Calculated properties

compound, symmetry, method, result
Po, R-3m, PET-MAD-S 1.6 (machine-learned potential), "volume of the unit cell (hexagonal axes, 3 atoms) 110.3 Å³"
η-Ti3N2, -, r2SCAN meta-GGA, "volume of the unit cell (hexagonal axes, Z = 3) 167.2 Å³; volume per atom 11.15 Å³"
fluorite-type SnO2, -, LAK, volume of the unit cell 131.5 Å³; number of formula units Z 4
monoclinic Ge4 Pd2 Sr3, C2/m, r2SCAN meta-GGA, volume of the unit cell 443.3 Å³; number of formula units Z 2
CdCuOS, P4/nmm, SevenNet-0 (machine-learned potential), volume of the unit cell 127.0 Å³; number of atoms in the cell 8
ScGeSi, Cmcm, r2SCAN meta-GGA, volume of the unit cell (12 atoms) 212.2 Å³
monoclinic Hf1 O5 Pd2, Pm, r2SCAN meta-GGA, volume of the unit cell 946.4 Å³; number of atoms in the cell 80; volume per atom 11.83 Å³
tetragonal As1 In1 N2, P-4m2, PET-OMAD-S (machine-learned potential), volume of the unit cell (4 atoms) 57.83 Å³; volume per atom 14.46 Å³
rhombohedral Br6 Hg2 K1 Na1, R-3, PET-MAD-S 1.6 (machine-learned potential), volume of the unit cell (hexagonal axes) 1076 Å³; number of formula units Z 3
tetragonal Bi1 K1 O6 Ti2, I-42m, GGA-PBEsol, volume of the unit cell (Z = 2) 232.5 Å³
monoclinic Br1 H1 O1 Rb2, P2_1/m, PET-MAD-S 1.6+D3(BJ) (machine-learned potential), volume of the unit cell (Z = 2) 255.4 Å³; volume per atom 25.54 Å³
monoclinic Ge1 Li6 Se8 Si2 Te2 Zn1, P2_1, r2SCAN+rVV10, volume of the unit cell (40 atoms) 961.6 Å³